Simulation summary

PET-MAD-S 1.6 (machine-learned potential) predicts that zinc-blende InP [F-43m] has a unit-cell volume (Z = 4) of 205.7 Å³.
r²SCAN+rVV10 gives C14H14AgClN4O4 [P-1] a unit-cell volume (76 atoms) of 735.7 Å³.